First-principles data

trigonal KCu3SSe (No. 156); PET-OMAD-S (machine-learned potential); lowest Γ-point phonon frequency excluding acoustic modes (imaginary reported as negative): 58.98 cm-1
Cr2Mn3Al (P4/mmm), at 10 GPa; HSE06; lowest Γ-point phonon frequency excluding acoustic modes (imaginary reported as negative): 171.1 cm-1
orthorhombic HfRhPt (No. 44); PBEsol; lowest Γ-point phonon frequency excluding acoustic modes (imaginary reported as negative): 84.36 cm-1
tetragonal Fe2CuAl3 (No. 123), +0.75% [110] uniaxial strain; PET-OMat-S (machine-learned potential); lowest Γ-point phonon frequency excluding acoustic modes (imaginary reported as negative): 138.5 cm-1
orthorhombic SrPdPt2O6 (No. 65), (100) in-plane biaxial strain of +1.5%; SevenNet-0 (machine-learned potential); lowest Γ-point phonon frequency excluding acoustic modes (imaginary reported as negative): 80.31 cm-1
tetragonal ordered RbNaSe0.5Te0.5 (No. 99); LDA; lowest Γ-point phonon frequency excluding acoustic modes (imaginary reported as negative): 55.23 cm-1
Nb3Ta2Mo2 (R-3m); PET-OMAD-S (machine-learned potential); lowest Γ-point phonon frequency excluding acoustic modes (imaginary reported as negative): 102.7 cm-1
In4Ni4BiSb3 (P-43m); HSE03; lowest Γ-point phonon frequency excluding acoustic modes (imaginary reported as negative): 58.28 cm-1
tetragonal NiCu2 (No. 139); optPBE-vdW; lowest Γ-point phonon frequency excluding acoustic modes (imaginary reported as negative): 147.5 cm-1
trigonal LaAuCdAs2 (No. 156); vdW-DF2; lowest Γ-point phonon frequency excluding acoustic modes (imaginary reported as negative): 39.10 cm-1
tetragonal rubidium lead triiodide (RbPbI3) (No. 140); LDA; lowest Γ-point phonon frequency excluding acoustic modes (imaginary reported as negative): -26.18 cm-1
delta-Pd2Al3 (No. 164); PET-OMat-S (machine-learned potential); lowest Γ-point phonon frequency excluding acoustic modes (imaginary reported as negative): 136.7 cm-1